Simulation summary

Crystal  Space group  Method  Result
Rb3Tl3MgCl8  R-3m  r2SCAN+rVV10  first-neighbor distance r(Mg–Cl) 2.55 Å; first-neighbor distance r(Tl–Cl) 3.16 Å; first-neighbor distance r(Rb–Cl) 3.19 Å
LiMg4Ru2H13 (lithium magnesium ruthenium hydride)  P63/mmc  DFT-r2SCAN  first-neighbor distance r(Ru–H) 1.67 Å; first-neighbor distance r(Mg–H) 1.84 Å; first-neighbor distance r(Li–H) 2.13 Å
Sr2NiPdN (strontium nickel palladium nitride)  P4/mmm  DFT-r2SCAN  first-neighbor distance r(Ni–N) 1.77 Å; first-neighbor distance r(Sr–N) 2.67 Å; first-neighbor distance r(Sr–Pd) 3.21 Å
HfNi5Si (hafnium nickel silicide)  P4/mmm  DFT-r2SCAN  first-neighbor distance r(Ni–Si) 2.28 Å; first-neighbor distance r(Hf–Ni) 2.61 Å